Calculated properties

VZn3 in #194
functional: PBEsol
volume of the unit cell (8 atoms): 107.3 Å³

LiBeN in Pnma
functional: r2SCAN+rVV10
unit cell volume (Z = 4): 82.32 Å³

Sr3SeS2 in #164
functional: PET-OMAD-S (machine-learned potential)
unit cell volume (6 atoms): 165.8 Å³

Cd4Al6O12S in I-43m
functional: r2SCAN
volume of the unit cell: 691.4 Å³
number of atoms in the cell: 46

Na2SbBr4 in I4/mmm
functional: r2SCAN+rVV10
unit cell volume (14 atoms): 412.4 Å³

Zn2TeSO8 in #115
functional: HSE06
volume of the unit cell (12 atoms): 272.4 Å³
volume per atom: 22.70 Å³

MnPt2Co3 in #12
functional: MACE-MPA-0 (machine-learned potential)
unit-cell volume (Z = 2): 156.6 Å³

Ca2NiAu3Ga4 in #115
functional: HSE06
volume of the conventional unit cell (10 atoms): 195.7 Å³
volume per atom: 19.57 Å³

chromium niobate (CrNbO4) in #65
functional: PET-OMat-S (machine-learned potential)
unit cell volume: 136.7 Å³
number of atoms in the cell: 12
volume per atom: 11.39 Å³

Zn3N2 in R-3m
functional: r2SCAN
cell volume (hexagonal axes): 194.1 Å³
number of formula units Z: 3

AlAg in #166
functional: PET-OMat-S (machine-learned potential)
unit cell volume (hexagonal axes, 6 atoms): 101.3 Å³

CaMgSn in #62
functional: r2SCAN
unit cell volume (12 atoms): 323.2 Å³